First-principles data

1. Ti<sub>3</sub>ZrSi<sub>8</sub> (space group Pmm2): r2SCAN unit-cell volume 177.8 Å³, number of formula units Z 1, volume per atom 14.82 Å³
2. LaGaSe2 (space group R-3m): PET-OMat-S (machine-learned potential) unit-cell volume (hexagonal axes, 12 atoms) 359.4 Å³, volume per atom 29.95 Å³
3. Ti<sub>3</sub>HfO<sub>8</sub> (space group C2/m): GFN1-xTB (tight binding) unit-cell volume 232.7 Å³, number of formula units Z 2
4. ScHBrI (space group R3m): r²SCAN+D3(BJ) unit-cell volume (hexagonal axes) 258.1 Å³, number of formula units Z 3
5. GaIrLi<sub>2</sub> (space group F-43m): PBE unit-cell volume (16 atoms) 215.0 Å³
6. PtLuAs (space group F-43m): r²SCAN+D4 unit-cell volume 242.4 Å³, number of formula units Z 4
7. NbP<sub>2</sub>H (space group P6<sub>3</sub>/mmc): r²SCAN+rVV10 unit-cell volume 109.6 Å³, number of atoms in the cell 8
8. AlGa<sub>7</sub>N<sub>4</sub>P<sub>4</sub> (space group P3m1): r2SCAN unit-cell volume 249.8 Å³, number of formula units Z 1
9. Cu3(SeO3)2F2 (space group C2/m): r²SCAN+U+rVV10 unit-cell volume 339.6 Å³, number of formula units Z 2
10. chalcopyrite AlAgTe<sub>2</sub>: r2SCAN unit-cell volume (Z = 4) 490.8 Å³, volume per atom 30.68 Å³
11. Pd<sub>2</sub>GeO<sub>6</sub> (space group C2/m): r²SCAN+D3(BJ) unit-cell volume (18 atoms) 202.4 Å³
12. MoCaN<sub>2</sub> (space group P6<sub>3</sub>/mmc): PBEsol unit-cell volume (8 atoms) 88.06 Å³
13. NbO<sub>2</sub> (space group R3m): vdW-DF2 unit-cell volume (hexagonal axes, 9 atoms) 119.7 Å³
14. YScLi<sub>2</sub>Se<sub>4</sub> (space group P2/m): PBEsol unit-cell volume (Z = 1) 168.5 Å³, volume per atom 21.06 Å³
15. MgLiCs<sub>2</sub>AsSe (space group C2/m): optB86b-vdW unit-cell volume 712.3 Å³, number of atoms in the cell 24, volume per atom 29.68 Å³
16. PdCo<sub>2</sub>Fe<sub>3</sub> (space group P-3m1): r2SCAN unit-cell volume (Z = 1) 73.94 Å³, volume per atom 12.32 Å³
17. CaRh3B2 (space group P6/mmm): r2SCAN unit-cell volume 78.00 Å³, number of formula units Z 1, volume per atom 13.00 Å³
18. Mn4FeNi5 (space group P4/mmm): PET-OMat-S (machine-learned potential) unit-cell volume (10 atoms) 120.9 Å³
19. AgSbSe<sub>2</sub> (space group R-3m): r²SCAN+rVV10 unit-cell volume (hexagonal axes) 281.2 Å³, number of atoms in the cell 12, volume per atom 23.43 Å³
20. MoSr<sub>2</sub>OS<sub>3</sub> (space group Cmcm): r2SCAN unit-cell volume 586.0 Å³, number of atoms in the cell 28, volume per atom 20.93 Å³
21. Co<sub>5</sub>Fe<sub>4</sub> (space group I4/mmm): HSE12s unit-cell volume 220.2 Å³, number of formula units Z 2
22. In (space group Cmcm): PBEsol unit-cell volume 103.0 Å³, number of atoms in the cell 4, volume per atom 25.75 Å³
23. MoTiGe (space group P4/nmm): HSE06 unit-cell volume 91.50 Å³, number of atoms in the cell 6, volume per atom 15.25 Å³
24. Bi<sub>2</sub>S<sub>3</sub> (space group R-3m): r²SCAN+rVV10 unit-cell volume (hexagonal axes) 392.6 Å³, number of atoms in the cell 15, volume per atom 26.17 Å³
25. Al<sub>2</sub>AgLiSe<sub>3</sub>Te (space group P1): vdW-DF-cx unit-cell volume 204.9 Å³, number of formula units Z 1
26. RbCl (space group P6<sub>3</sub>/mmc): LDA unit-cell volume 155.5 Å³, number of atoms in the cell 4, volume per atom 38.88 Å³
27. Cd4SbAs3Br4 (space group Cm): HSE06+D3(BJ) (remark: doubtful: it relaxed to a cell whose proportions differ from the given one's by over 8%) unit-cell volume 693.3 Å³, number of formula units Z 2
28. TaHfC<sub>2</sub> (space group P4/mmm): PET-OMat-S (machine-learned potential) unit-cell volume (4 atoms) 47.19 Å³
29. C<sub>7</sub>H<sub>5</sub>BrCl<sub>2</sub>O<sub>2</sub> (space group P-1): r²SCAN+rVV10 unit-cell volume (Z = 4) 841.2 Å³, volume per atom 12.37 Å³
30. C<sub>5</sub>H<sub>11</sub>IN<sub>2</sub>OS (space group P-1): r²SCAN+rVV10 unit-cell volume 457.8 Å³, number of atoms in the cell 42, volume per atom 10.90 Å³
31. Al<sub>3</sub>P<sub>2</sub>As (space group P3m1): PBEsol unit-cell volume 255.1 Å³, number of atoms in the cell 12
32. CsCuZrS3 (space group Cmcm): r2SCAN unit-cell volume (24 atoms) 579.1 Å³